First-principles data

Q: What does r2SCAN+rVV10 give for KNaIrBr6 (P312)?
A: The mean Bader atomic volume of potassium is 21.8 Å³, the mean Bader atomic volume of sodium is 9.4 Å³, the mean Bader atomic volume of iridium is 15.9 Å³ and the mean Bader atomic volume of bromine is 38.7 Å³.

Q: What does r2SCAN meta-GGA give for NiPd4Cu5 (P4/mmm)?
A: The V$_{zz}$ at the Ni nucleus is -5.87 ×10²¹ V/m², the EFG asymmetry parameter η at the Ni site is 0.00, the abs(C$_Q$) for Ni is 23.0 MHz and the frequency of the uppermost Ni NQR line is 11.5 MHz.

Q: What does r2SCAN+rVV10 give for glassy SiBCH (atomic ratio Si:B:C:H = 8:23:43:26, density 2.093 g/cm³) (remark: a learned potential made the glass)?
A: The ε$_∞$ is 7.39 and the static dielectric constant ε$_0$ is 10.5.

Task: estimate the DFT (PBEsol) result for powellite (calcium molybdate).
Answer: wavenumber of the lowest-lying optical phonon at the Brillouin zone centre (negative if imaginary) 104.6 cm^-1

Q: What does r2SCAN+U+rVV10 shifted to the HSE06 gap give for CoC$_2$O$_4$·2H$_2$O (C2/c, No. 15)?
A: The principal refractive index at 589 nm (3° from a) is 1.52, the refractive index approximately perpendicular to (001) at a wavelength of 589 nm is 1.64 and the refractive index at 589 nm for light polarized along b is 1.82.

Task: estimate the HSE06 hybrid DFT result for Sc2InIrO8 (Cmmm).
Answer: calculated energy gap 0.73 eV

Task: estimate the r2SCAN meta-GGA result for LaY2TaO7 (Cmcm).
Answer: energy above hull (E$_{hull}$) 0.0 meV per atom, cohesive energy per atom 7.36 eV atom⁻¹, density 6.68 g/cm^3 and formation energy per atom including spin-orbit coupling -3.721 eV atom⁻¹

Q: What does r2SCAN meta-GGA give for Al$_4$C$_2$SeS (I-4, No. 82)?
A: The max. thickness-shear k² is 0.2 %, the maximum effective transverse piezoelectric coefficient e$_{31}$,f is 0.20 C m⁻² and the energy harvesting figure of merit in the optimum orientation is 0.5 GPa.